Simulation summary

Task: estimate the rev-vdW-DF2 result for MoRe$_3$Te$_8$ (P-6m2, #187).
Answer: cell volume V (Z = 1) 308.9 Å³

Task: estimate the GGA-PBE result for scandium oxide (R-3c, #167).
Answer: unit-cell volume (hexagonal axes, 30 atoms) 358.8 Å³ and volume per atom 11.96 Å³

Q: What does GGA-PBEsol give for Ge$_4$PbSi$_3$ (Pmm2, #25)?
A: The volume of the unit cell is 186.5 Å³, the number of atoms in the cell is 8 and the volume per atom is 23.31 Å³.

Task: estimate the r²SCAN result for Al$_5$La$_3$O$_{12}$ (Ia-3d, #230).
Answer: unit cell volume (Z = 8) 1907 Å³ and volume per atom 11.92 Å³

Q: What does PET-OMAD-S+D3(BJ) (machine-learned potential) give for InAl4AsPSb3 (P1)?
A: The volume of the conventional unit cell is 258.2 Å³ and the number of atoms in the cell is 10.

Task: estimate the PET-OMat-S (machine-learned potential) result for CrP$_8$Ta (C2, #5).
Answer: unit cell volume 321.5 Å³, number of atoms in the cell 20 and volume per atom 16.07 Å³

Q: What does GGA-PBEsol give for Ba$_3$LaO$_4$ (C2/m, #12)?
A: The unit-cell volume is 309.2 Å³ and the number of formula units Z is 2.

Task: estimate the MACE-MPA-0 (machine-learned potential) result for CoIr (R-3m, #166).
Answer: conventional cell volume (hexagonal axes, 6 atoms) 77.93 Å³

Q: What does r²SCAN give for NdTh$_8$ (I4/mmm, #139)?
A: The conventional cell volume is 580.1 Å³ and the number of formula units Z is 2.

Task: estimate the r²SCAN result for CdMg$_2$O$_3$ (P-3m1, #164).
Answer: unit cell volume 63.27 Å³ and number of formula units Z 1

Task: estimate the r²SCAN result for Fe$_2$Ga$_3$Mn (C2/m, #12).
Answer: conventional cell volume 158.9 Å³ and number of atoms in the cell 12

Q: What does GGA-PBEsol give for CGe$_3$ (P-4m2, #115)?
A: The unit-cell volume is 135.0 Å³, the number of atoms in the cell is 8 and the volume per atom is 16.88 Å³.

Q: What does Stillinger-Weber (force field) give for Hg$_2$STe$_3$Zn$_2$ (Pm, #6)?
A: The volume of the unit cell is 226.2 Å³ and the number of formula units Z is 1.

Task: estimate the r²SCAN+rVV10 result for HfMnNiTi (P4mm, #99).
Answer: volume of the unit cell 57.00 Å³ and number of formula units Z 1

Q: What does r²SCAN+D4 give for Ge2Te3I4 (R-3m)?
A: The volume of the conventional unit cell (hexagonal axes) is 969.6 Å³ and the number of formula units Z is 3.

Q: What does PBE+D3(BJ) give for litharge (lead(II) oxide)?
A: The unit cell volume (4 atoms) is 80.46 Å³ and the volume per atom is 20.12 Å³.

Q: What does r²SCAN give for Au$_5$Nb (Cmmm, #65)?
A: The volume of the unit cell is 211.7 Å³ and the number of formula units Z is 2.

Task: estimate the HSE result for AsOsSe (P2$_1$/c, #14).
Answer: volume of the conventional unit cell (12 atoms) 210.1 Å³

Q: What does PET-OMAD-S (machine-learned potential) give for AlGa$_3$P$_2$Sb$_2$ (C2, #5)?
A: The unit-cell volume is 382.8 Å³, the number of formula units Z is 2 and the volume per atom is 23.93 Å³.

Task: estimate the r²SCAN+rVV10 result for SbSe$_4$Tl$_5$ (C2/m, #12).
Answer: volume of the unit cell 601.4 Å³, number of formula units Z 2 and volume per atom 30.07 Å³

Task: estimate the GGA-PBEsol result for corundum-type vanadium sesquioxide (R-3c, #167) (remark: doubtful).
Answer: unit cell volume (hexagonal axes, 30 atoms) 281.9 Å³

Task: estimate the GGA-PBE result for indium antimonide-I.
Answer: volume of the unit cell 292.4 Å³, number of formula units Z 4 and volume per atom 36.55 Å³

Task: estimate the PET-OMat-S (machine-learned potential) result for BiCs$_4$Hg$_4$Sb$_3$Tl$_4$ (R3m, #160).
Answer: unit cell volume (hexagonal axes, 48 atoms) 2047 Å³

Q: What does MS2 give for potassium thioantimonite (R3m, #160)?
A: The volume of the conventional unit cell (hexagonal axes, 21 atoms) is 643.4 Å³.

Q: What does RPBE give for chalcopyrite zinc germanium arsenide?
A: The cell volume V is 387.8 Å³ and the number of formula units Z is 4.

Q: What does r²SCAN+U+rVV10 give for Cl$_4$Co$_3$O$_5$Si$_2$ (P31m, #157)?
A: The volume of the unit cell (Z = 1) is 206.8 Å³.

Q: What does r²SCAN give for NaBa2PuO6 (Fm-3m)?
A: The unit cell volume is 618.8 Å³, the number of atoms in the cell is 40 and the volume per atom is 15.47 Å³.

Q: What does r²SCAN+rVV10 give for NbRuTe$_6$W (Pmn2$_1$, #31)?
A: The unit cell volume is 931.3 Å³ and the number of atoms in the cell is 36.

Task: estimate the LAK result for rhombohedral TiF3 (R-3c).
Answer: cell volume (hexagonal axes, 24 atoms) 328.6 Å³ and volume per atom 13.69 Å³

Q: What does r²SCAN+rVV10 give for Pd$_2$Zr (P6$_2$22, #180)?
A: The unit cell volume is 151.8 Å³ and the number of atoms in the cell is 9.

Q: What does GGA-PBEsol give for Al$_2$In (P-3m1, #164)?
A: The volume of the unit cell (Z = 2) is 117.4 Å³.

Task: estimate the SevenNet-l3i5 (machine-learned potential) result for silicon clathrate VIII.
Answer: volume of the unit cell (46 atoms) 1038 Å³